Compound  Space group  Method  Result
Se1 Si1 Th1  #139  r2SCAN meta-GGA  D(EF) 0.13 per eV per atom
La15MgIn4  P4/mmm  r2SCAN meta-GGA  magnetization M 0.11 μB per atom